First-principles data

Formula  Symmetry  Functional  Result
MgBeZn2Se4  P3m1  SevenNet-0 (machine-learned potential)  cell volume (Z = 1) 183.3 Å³
Sn₂Zn₄Te₃Se₃  C2/m  PET-OMat-S (machine-learned potential)  volume of the unit cell 667.0 Å³; number of atoms in the cell 24; volume per atom 27.79 Å³
Pt₂Pd₃Sr₈  Cmmm  r2SCAN meta-GGA  cell volume V (26 atoms) 807.3 Å³
Mg5Ag6Sn  Cmmm  r2SCAN meta-GGA  cell volume (Z = 2) 441.8 Å³